Compound  Space group  Method  Result
Ag2CdSnSe2Te2  Fmm2  GGA-PBEsol  volume of the conventional unit cell 957.1 Å³; number of atoms in the cell 32
Fe8PtNi  P3m1  r²SCAN  unit-cell volume (10 atoms) 125.1 Å³
PdCo3Au3In5  P3m1  LDA  unit cell volume 217.0 Å³; number of atoms in the cell 12
CaNiAl6  P4/mmm  r²SCAN  unit cell volume (8 atoms) 146.4 Å³
Zn2Sc2O5  Pnma  r²SCAN  unit cell volume (72 atoms) 870.5 Å³
IrWO4  I41md  r²SCAN  cell volume (24 atoms) 265.6 Å³
WN2  P63/mmc  GGA-PBE  unit cell volume 57.99 Å³; number of formula units Z 2
MnCr3O6  P21  r²SCAN  conventional cell volume (Z = 2) 194.6 Å³
Y3Li4Ge4  Immm  GGA-PBEsol  volume of the unit cell (22 atoms) 402.9 Å³
LuCo5  P6/mmm  r²SCAN  cell volume 80.22 Å³; number of formula units Z 1
BiSbS3  C2/m  LDA  cell volume V 460.1 Å³; number of atoms in the cell 20
LiZrPtGa  F-43m  r2SCAN+rVV10  unit-cell volume 248.9 Å³; number of atoms in the cell 16; volume per atom 15.56 Å³